* hafnium monosilicide [Cmmm]: DFT-PBEsol unit-cell volume (Z = 2) 68.36 Å³
* InBY4Sb6 [Cm]: DFT-r2SCAN cell volume (Z = 2) 797.1 Å³
* Pb4SnS3Se2 [Cm]: SevenNet-0 (machine-learned potential) cell volume V 559.6 Å³, number of atoms in the cell 20, volume per atom 27.98 Å³
* A15 Nb3Au: PET-OMat-S (machine-learned potential) cell volume (8 atoms) 144.1 Å³, volume per atom 18.02 Å³
* ZrNbInC [P-3m1]: OFR2 unit-cell volume (Z = 2) 134.4 Å³, volume per atom 16.80 Å³
* Ga5Al7 [C2/m]: DFT-r2SCAN conventional cell volume (24 atoms) 396.9 Å³
* NbSSe [P3m1]: GFN1-xTB (tight binding) unit cell volume 195.0 Å³, number of atoms in the cell 12
* La2YCu3O6 [C2/m]: DFT-r2SCAN cell volume (Z = 2) 410.9 Å³